Simulation summary

formula & symmetry & functional & result \\
\hline
rhombohedral InGaS$_{3}$ & R32, rhombohedral & MACE-MPA-0 (machine-learned potential) & unit cell volume (hexagonal axes, 30 atoms) 620.6 Å³; volume per atom 20.69 Å³ \\
cubic HfTiCoCu & F-43m, cubic & r²SCAN & conventional cell volume 242.4 Å³; number of atoms in the cell 16 \\
monoclinic EuGaO$_{3}$ & C2/m, monoclinic & SevenNet-l3i5 (machine-learned potential) & volume of the unit cell (20 atoms) 289.2 Å³ \\
tetragonal GdReO$_{4}$Br$_{2}$ & I-4m2, tetragonal & r²SCAN+rVV10 & volume of the unit cell (Z = 2) 361.6 Å³ \\
trigonal SnBi & P-3m1, trigonal & r²SCAN+rVV10 & unit cell volume (4 atoms) 144.4 Å³ \\
CuAu-type CuInS$_{2}$ & - & PET-OMAD-S (machine-learned potential) & unit cell volume (4 atoms) 83.09 Å³ \\
monoclinic Mn$_{3}$Ni$_{7}$ & C2/m, monoclinic & r²SCAN & unit cell volume (20 atoms) 228.0 Å³ \\
tetragonal Zr$_{2}$PdZn$_{3}$In$_{2}$ & P-4m2, tetragonal & GGA-PBEsol & unit cell volume (Z = 1) 140.2 Å³; volume per atom 17.53 Å³ \\